Calculated properties

r²SCAN predicts that NaEuGdH6 (P3) has an energy above hull of 0.0 meV/atom, a cohesive energy of 2.96 eV/atom and a density of 5.10 g/cm³.

r²SCAN gives CsLiPuO3 (No. 11) an energy above hull of 0.0 meV/atom, a cohesive energy of 4.96 eV/atom, a density of 6.64 g/cm³ and a formation energy with spin-orbit coupling of -2.642 eV/atom.